First-principles data

With r2SCAN meta-GGA, we obtain for Zr2Ti3Ni4 (P21/c) a 4d-projected electron count per Zr site in the occupied bands of 3.2, a Zr 4d-band center vs. EF (occupied states) of -2.22 eV, a 3d-projected electron count per Ti site in the occupied bands of 2.9, a Ti 3d-band center vs. EF (occupied states) of -1.93 eV, a 3d-projected electron count per Ni site in the occupied bands of 8.8 and a Ni 3d-band center vs. EF (occupied states) of -2.59 eV. Calculations on Pd₂CaSb (R3̄m) with r2SCAN meta-GGA yield a 4d-projected electron count per Pd site in the occupied bands of 9.5, a Pd 4d-band center vs. EF (occupied states) of -3.05 eV, a 5s-projected electron count per Sb site in the occupied bands of 1.6, a Sb 5s-band center vs. EF (occupied states) of -10.08 eV, a 5p-projected electron count per Sb site in the occupied bands of 3.9 and a Sb 5p-band center vs. EF (occupied states) of -3.40 eV. Calculations on Ru2Rh2Pt (P-3m1) with r2SCAN meta-GGA yield a 4d-projected electron count per Ru site in the occupied bands of 7.1, a Ru 4d-band center vs. EF (occupied states) of -3.53 eV, a 4d-projected electron count per Rh site in the occupied bands of 8.1, a Rh 4d-band center vs. EF (occupied states) of -3.13 eV, a 5d-projected electron count per Pt site in the occupied bands of 8.9 and a Pt 5d-band center vs. EF (occupied states) of -3.70 eV. Calculations on SnInPt₄Ba₂ (P3̄m1) with r2SCAN meta-GGA yield a 5p-projected electron count per Ba site in the occupied bands of 6.0, a Ba 5p-band center vs. EF (occupied states) of -13.63 eV, a 5d-projected electron count per Pt site in the occupied bands of 9.2, a Pt 5d-band center vs. EF (occupied states) of -2.95 eV, a 5s-projected electron count per In site in the occupied bands of 1.3 and an In 5s-band center vs. EF (occupied states) of -6.25 eV. With r2SCAN meta-GGA, we obtain for Rh₂NiNb (P4/mmm) a 4d-projected electron count per Nb site in the occupied bands of 4.1, a Nb 4d-band center vs. EF (occupied states) of -3.48 eV, a 3d-projected electron count per Ni site in the occupied bands of 8.7, a Ni 3d-band center vs. EF (occupied states) of -2.08 eV, a 4d-projected electron count per Rh site in the occupied bands of 8.3 and a Rh 4d-band center vs. EF (occupied states) of -3.17 eV. With r2SCAN meta-GGA, we obtain for IrFe₄MnSi₂ (P4̄m2) a 3p-projected electron count per Si site in the occupied bands of 3.1 and a Si 3p-band center vs. EF (occupied states) of -4.93 eV. With r2SCAN+U+rVV10, we obtain for VCoKCl₆ (C2) a 3p-projected electron count per Cl site in the occupied bands of 5.6 and an occupied Cl 3p band center relative to the valence band maximum of -2.48 eV. Calculations on Na2Gd2Ti3O10 (I4/mmm) with r2SCAN meta-GGA yield a 5d-projected electron count per Gd site in the occupied bands of 1.1, an occupied Gd 5d band center relative to the valence band maximum of -3.01 eV, a 4f-projected electron count per Gd site in the occupied bands of 7.1, an occupied Gd 4f band center relative to the valence band maximum of -3.63 eV, a 3d-projected electron count per Ti site in the occupied bands of 2.0 and an occupied Ti 3d band center relative to the valence band maximum of -3.38 eV. With r2SCAN+rVV10, we obtain for C₁₀H₁₄N₈O₂ (P1̄) a 2p-projected electron count per N site in the occupied bands of 3.5 and an occupied N 2p band center relative to the valence band maximum of -4.85 eV. Calculations on C₈H₃₆N₄O₁₆P₄ (P1̄) with r2SCAN+rVV10 yield a 2p-projected electron count per C site in the occupied bands of 3.0, an occupied C 2p band center relative to the valence band maximum of -4.37 eV, a 1s-projected electron count per H site in the occupied bands of 0.5, an occupied H 1s band center relative to the valence band maximum of -5.52 eV, a 3p-projected electron count per P site in the occupied bands of 1.3 and an occupied P 3p band center relative to the valence band maximum of -4.89 eV. Calculations on LaGeI (P3̄m1) with r2SCAN+rVV10 yield a 5p-projected electron count per I site in the occupied bands of 5.2 and an I 5p-band center vs. EF (occupied states) of -3.95 eV. With r2SCAN meta-GGA, we obtain for Al₂Ti₈C₃N₃ (P3̄m1) a 2p-projected electron count per N site in the occupied bands of 4.2 and a N 2p-band center vs. EF (occupied states) of -5.50 eV.